Simulation summary

According to r2SCAN-L, Rh₂NbW₅ (P4̄m2, tetragonal) has a DOS within ~0.2 eV of E_F of 1.180 states/eV per atom.